{"formula": "Y5Te5S2", "sg": "C2/m, no. 12", "xc": "r2SCAN+rVV10", "intensity reflection coefficient at 450 nm [%]": 33, "intensity reflection coefficient at 550 nm [%]": 27, "intensity reflection coefficient at 633 nm [%]": 24, "intensity reflection coefficient at 650 nm [%]": 24}
{"formula": "Ti6Ni16Si7", "sg": "Fm-3m, no. 225", "xc": "r²SCAN", "intensity reflection coefficient at 450 nm [%]": 51, "intensity reflection coefficient at 550 nm [%]": 55, "intensity reflection coefficient at 633 nm [%]": 57, "intensity reflection coefficient at 650 nm [%]": 56}
{"formula": "La3Zr7Ir4", "sg": "C2/m, no. 12", "xc": "r²SCAN", "intensity reflection coefficient at 450 nm [%]": 46, "intensity reflection coefficient at 550 nm [%]": 52, "intensity reflection coefficient at 633 nm [%]": 57, "intensity reflection coefficient at 650 nm [%]": 58}
{"formula": "Pd9AuAl2", "sg": "P4/mmm, no. 123", "xc": "r²SCAN", "intensity reflection coefficient at 450 nm [%]": 55, "intensity reflection coefficient at 550 nm [%]": 62, "intensity reflection coefficient at 633 nm [%]": 65, "intensity reflection coefficient at 650 nm [%]": 65}
{"formula": "Ta3As", "sg": "I-4, no. 82", "xc": "r²SCAN", "intensity reflection coefficient at 450 nm [%]": 52, "intensity reflection coefficient at 550 nm [%]": 53, "intensity reflection coefficient at 633 nm [%]": 56, "intensity reflection coefficient at 650 nm [%]": 56}
{"formula": "PbMn7O12", "sg": "Im-3, no. 204", "xc": "r2SCAN+U", "intensity reflection coefficient at 450 nm [%]": 14, "intensity reflection coefficient at 550 nm [%]": 18, "intensity reflection coefficient at 633 nm [%]": 19, "intensity reflection coefficient at 650 nm [%]": 18}
{"formula": "SrSnGe", "sg": "P63/mmc, no. 194", "xc": "r²SCAN", "intensity reflection coefficient at 450 nm [%]": 50, "intensity reflection coefficient at 550 nm [%]": 46, "intensity reflection coefficient at 633 nm [%]": 47, "intensity reflection coefficient at 650 nm [%]": 46}